First-principles data

Formula  Symmetry  Case  Functional  Remark  Result
Sr3Ni4Zn4  Immm  -  r2SCAN  -  density 6.07 g/cm³; energy above competing phases 145 meV/atom; cohesive energy 2.78 eV/atom; states at Fermi level 0.51 per eV per atom
Ti3Ni2Si4  C2/m, No. 12  -  r2SCAN  -  mean Bader basin volume (Ti) 10.2 Å³; mean Bader basin volume (Ni) 14.0 Å³; mean Bader basin volume (Si) 15.8 Å³
CoO  P42/mmc  -  PBEsol  -  lowest optical phonon at the zone centre (negative if imaginary) 199.9 cm⁻¹
Pr2Ti3O9  C2, No. 5  -  HSE06  4f levels left out  calculated band gap 3.64 eV
CsErS2  R-3m  at 600 K  r²SCAN+rVV10  -  frequency below which heat is carried in 100 nm grains (50%) 56 cm-1; frequency below which heat is carried in 100 nm grains (90%) 114 cm-1
RbMg2TlBi2  P4mm, No. 99  -  r²SCAN+rVV10  -  calculated least direct gap 1.01 eV; calculated band gap with spin-orbit coupling 0.00 eV
ScAsTe  P4/nmm  -  optB86b-vdW  -  calculated band gap 0.00 eV
CaAgZn11  C2/m, No. 12  -  r2SCAN  -  mean Bader basin volume (Ca) 13.9 Å³; mean Bader basin volume (Ag) 18.9 Å³; mean Bader basin volume (Zn) 15.6 Å³